Simulation summary

Q: What does HSE (33% exact exchange) defect and phase energies in mass action give for a crystal of ZnTe with arsenic doping of 10^18.3 per cm³, thermally annealed at 500 °C following 1000 °C growth at anion share 0.45 under hydrogen at 10^−1 bar?
A: The log10 of the solubility limit in cm⁻³ is 19.47 and the supersaturation in energy terms is -0.608 eV.

Q: What does VASP (PBEsol) give for lithium-doped CuAlS2 with a dopant concentration of 10^18.8 cm⁻³, grown at 650 °C with anion and copper shares of 1 and 0.75 respectively (remark: a lower limit)?
A: The log10 of the solubility limit in cm⁻³ is 21.50.

Q: What does VASP (PBEsol) give for beryllium-doped CuGaS2 with a dopant concentration of 10^20.25 cm⁻³, grown at 950 °C with anion and copper shares of 1 and 1 respectively?
A: The log10 of the solubility limit in cm⁻³ is 20.73 and the supersaturation in energy terms is -0.132 eV.